Calculated properties

The (100) surface of La3Te4 [I-43d] (ending in half a plane of La over 2 Te) was studied in r²SCAN+rVV10, where its surface formation energy equals 0.75 J m-2. CdGaBrCl₄ [C2/m] was studied in r²SCAN+rVV10, where its hole effective mass along b equals 0.79 m_e and its hole effective mass along a equals 6.1 m_e. Sr2CaLa2Ce3O12 [Amm2] was studied in DFT-r2SCAN, where its E_f equals -3.49 eV atom⁻¹. Ca₄Al₆O₁₃ (tetracalcium trialuminate) [I-43m] (start: r²SCAN) was studied in G₀W₀@r²SCAN, where its minimum direct band gap Eg (G0W0 on r2SCAN) equals 6.75 eV and its difference between the direct and fundamental band gaps (G0W0 from r2SCAN) equals 0.00 eV. Within DFT-r2SCAN, Cu₈Ge₂Si [Immm] is found to have an atomic volume of 12.7 Å³/atom. La6Bi2AsTe3 [C2/m] was studied in r²SCAN+rVV10, where its C46 equals -10.4 GPa. Within r²SCAN+rVV10 with HSE06 band edges, P63mc MgTe(11-20) on C2/m AlNbO4(20-1) is found to have a valence band offset ΔEv (positive if lower in AlNbO₄) of 1.67 eV and a conduction band offset ΔEc (positive if lower in AlNbO₄) of -0.33 eV. Within r²SCAN+rVV10, BaAu₂GeSe₂S₂ [C2] (at a temperature of 600 K) is found to have a median phonon MFP for thermal transport of 6.2 nm, a median vg of heat-carrying phonons of 1.2 km/s and a median heat-carrier lifetime of 5.1 ps. Zn₂TaN₃ [Cmc2₁] was studied in DFT-r2SCAN, where its a-axis lattice thermal conductivity at 300 K (r2SCAN, phonon BTE) equals 21.45 W/m·K, its lattice thermal cond. κ_latt ∥ b (T = 300 K, r2SCAN, Boltzmann eq.) equals 21.96 W/m·K, its lattice thermal conductivity along the c axis at 300 K (BTE, r2SCAN) equals 25.06 W/m·K, its Λ50 at 300 K (phonon BTE, r2SCAN) equals 122.6 nm, its mean κ_lat at 300 K with no phonon–isotope scattering (r2SCAN phonon BTE) equals 23.86 W/m·K and its relative weight of four-phonon processes in the scattering of heat-conducting phonons at 300 K (r2SCAN Boltzmann transport) equals 7.1 %. Within DFT-r2SCAN, Ta2Mo3 [R-3m] (on the lattice of V2Mo3) is found to have an average DOS within approximately ±0.2 eV of the Fermi level of 0.443 states/eV per atom. SrPdAgSb₂ [I-4m2] was studied in r²SCAN+rVV10, where its Im ε_inter at ħω = 3 eV equals 11 and its Im ε_inter at ħω = 5 eV equals 6.8. LaPdAuIn [R3m] was studied in DFT-r2SCAN, where its compression modulus equals 79 GPa. Within MS-B86bl, Ru₄Pd₄Sb₃As [P-43m] is found to have an atomic volume of 17.7 Å³/atom. orthorhombic Bi₂MoO₆ was studied in DFT-r2SCAN, where its C44 equals 54.4 GPa, its C55 equals 33.9 GPa and its C66 equals 66.6 GPa. The (211) surface of K4NbB3N6 [Im-3m] was studied in DFT-r2SCAN, where its surface formation energy equals 0.21 J m-2. Fe₂Pt [Cmmm] was studied in DFT-PBEsol, where its average DOS within approximately ±0.2 eV of the Fermi level equals 1.018 states/eV per atom, its spin polarisation near the Fermi level equals -44.12 % and its largest on-site spin moment equals 2.724 Bohr magnetons. Ti₂MoZr₆N₃ [C2/m] (uniaxial [010] strain of -1%) was studied in PET-MAD-S 1.6 (machine-learned potential), where its frequency of the lowest Γ-point optical mode (negative values denote imaginary frequencies) equals 84.00 cm⁻¹. Holes in La₂HfN₂S₂ [I4/mmm] was studied in HSE06 with spin–orbit coupling, where its maximum S²σ/τ at 900 K for abs(S) ≥ 100 μV/K equals 22 ×10¹⁰ W/(m K² s). Within optB86b-vdW, As2Se3 [P-3m1] (+2.4% biaxial strain in the (0001) plane) is found to have a frequency of the lowest Γ-point optical mode (negative values denote imaginary frequencies) of 47.11 cm⁻¹. Within r²SCAN+U, CuNiO2 [C2/m] (at 600 K) is found to have a percentage ratio of third-order to harmonic forces under classical thermal sampling of 26, a percentage share of four-phonon interactions in the scattering of heat-conducting phonons of 11 and a coherence contribution to lattice thermal conductivity in percent of 3. Ti2MnPt [P4/mmm] was studied in DFT-r2SCAN, where its n(Ti 3d) per atom summed over filled states equals 2.9, its band center ε_3d − EF of occupied Ti states equals -2.55 eV, its n(Mn 3d) per atom summed over filled states equals 6.0, its band center ε_3d − EF of occupied Mn states equals -1.85 eV, its n(Pt 5d) per atom summed over filled states equals 8.9 and its band center ε_5d − EF of occupied Pt states equals -4.58 eV. LiAlGe [F-43m] (at a temperature of 600 K) was studied in DFT-r2SCAN, where its median phonon MFP for thermal transport equals 51 nm, its median vg of heat-carrying phonons equals 3.6 km/s and its median heat-carrier lifetime equals 12 ps. Within DFT-HSE06, BaSrCaWO₆ [F-43m] is found to have a calculated smallest direct band-gap energy Eg,dir of 4.33 eV, a calculated Eg^SOC of 4.26 eV and a calculated minimum direct band gap with spin-orbit coupling of 4.32 eV. Within r²SCAN with HSE06 band edges, Va(Li) in Li₈Nb₂O₉ [P-1] (crystallographic site 2i, (x, y, z) = (0.45, 0.12, 0.26)) is found to have a photoluminescence linewidth at 300 K for recombination of a conduction-band electron with the defect in charge state 0 of 0.83 eV. Ba₃Te₂S [P-3m1] was studied in r²SCAN with spin–orbit coupling, where its ratio of a-axis electrical conductivity to relaxation time at 900 K without doping equals 0.00024 ×10¹⁸ per Ω m s and its intrinsic σ/τ along c at 900 K equals 0.00018 ×10¹⁸ per Ω m s. Ba₂Sb₂Te₅ [P2₁2₁2₁] was studied in HSEsol, where its calculated electronic band gap equals 1.24 eV. Within r²SCAN+U, Li7UO6 [R3] is found to have a mean vibrational wavenumber of the Li sublattice of 423 cm⁻¹, a mean vibrational wavenumber of the U sublattice of 149 cm⁻¹ and a mean vibrational wavenumber of the O sublattice of 381 cm⁻¹. Within DFT-HSE06, Va(Hf)⁰ in Hf₄Zr₂CN₅ [C2/m] (36-atom supercell, referenced to the pure elements) (remark: doubtful: it includes the strain energy of another functional's geometry) is found to have an energy of formation of 2.82 eV. Within DFT-r2SCAN, CeAc4N5 [I4] is found to have an E_f of -1.36 eV atom⁻¹. CaLa₂Ni₂Pt₇ [R-3m] was studied in DFT-r2SCAN, where its principal component of the electric field gradient at the nickel site equals 1.92 ×10²¹ V/m², its electric field gradient asymmetry η at the nickel nucleus equals 0.00, its magnitude of the Ni quadrupole coupling constant equals 7.53 MHz and its highest nuclear quadrupole resonance frequency of nickel equals 3.76 MHz. Within DFT-r2SCAN, MgPd₄Ga₃ [R-3m] is found to have an E_f of -0.65 eV atom⁻¹. Within DFT-r2SCAN, Ba₂AgZn₄Si₃ [P-4m2] is found to have a minimum zinc–silicon bond distance d_min of 2.54 Å, a minimum silver–zinc bond distance d_min of 2.61 Å and a minimum barium–silicon bond distance d_min of 3.39 Å.